DFT results

AgCu2SbTe4(101) slab (space group I-42m, no. 121) by r2SCAN+rVV10 => surface energy 0.45 J/m2